1. Zn2SiTe4 (P-42m): r2SCAN+rVV10 field gradient Vzz (Zn) 2.01 ×10²¹ V/m², field gradient's asymmetry (Zn) 0.60, quadrupole coupling size (Zn) 5.94 MHz, highest NQR line (Zn) 1.68 MHz, field gradient Vzz (Si) -0.69 ×10²¹ V/m², field gradient's asymmetry (Si) 0.00
2. ordered CdTe<sub>0.5</sub>S<sub>0.5</sub> (#160): r2SCAN+rVV10 field gradient Vzz (Te) 10.8 ×10²¹ V/m², field gradient's asymmetry (Te) 0.00, field gradient Vzz (S) -2.12 ×10²¹ V/m², field gradient's asymmetry (S) 0.00, quadrupole coupling size (S) 3.55 MHz, highest NQR line (S) 1.78 MHz
3. VFr<sub>2</sub>Se<sub>2</sub>S (#12): r2SCAN+rVV10 field gradient Vzz (V) 6.74 ×10²¹ V/m², field gradient's asymmetry (V) 0.45, quadrupole coupling size (V) 8.48 MHz, highest NQR line (V) 1.78 MHz, field gradient Vzz (S) -1.81 ×10²¹ V/m², field gradient's asymmetry (S) 0.20
4. intermetallic AgAu<sub>6</sub>Zn<sub>2</sub> (#189): r²SCAN field gradient Vzz (Ag) 3.67 ×10²¹ V/m², field gradient's asymmetry (Ag) 0.00, field gradient Vzz (Zn) 4.82 ×10²¹ V/m², field gradient's asymmetry (Zn) 0.00, quadrupole coupling size (Zn) 14.2 MHz, highest NQR line (Zn) 4.26 MHz
5. strontium digermanide (SrGe<sub>2</sub>) (#166): r²SCAN field gradient Vzz (Sr) -4.38 ×10²¹ V/m², field gradient's asymmetry (Sr) 0.00, quadrupole coupling size (Sr) 32.3 MHz, highest NQR line (Sr) 5.39 MHz, field gradient Vzz (Ge) -9.14 ×10²¹ V/m², field gradient's asymmetry (Ge) 0.00
6. C7H12AgNO3S (C2): r2SCAN+rVV10 field gradient Vzz (Ag) 12.9 ×10²¹ V/m², field gradient's asymmetry (Ag) 0.73, field gradient Vzz (N) -7.08 ×10²¹ V/m², field gradient's asymmetry (N) 0.35, quadrupole coupling size (N) 3.50 MHz, highest NQR line (N) 2.94 MHz
7. indium rhodium iridium oxide (InRhIrO<sub>6</sub>) (#163): r²SCAN field gradient Vzz (In) -0.52 ×10²¹ V/m², field gradient's asymmetry (In) 0.00, quadrupole coupling size (In) 9.71 MHz, highest NQR line (In) 1.62 MHz, field gradient Vzz (Rh) 5.11 ×10²¹ V/m², field gradient's asymmetry (Rh) 0.00
8. manganese cobalt arsenide (MnCoAs) (#62): r²SCAN field gradient Vzz (Mn) -2.50 ×10²¹ V/m², field gradient's asymmetry (Mn) 0.04, quadrupole coupling size (Mn) 20.0 MHz, highest NQR line (Mn) 5.99 MHz, field gradient Vzz (Co) 1.40 ×10²¹ V/m², field gradient's asymmetry (Co) 0.74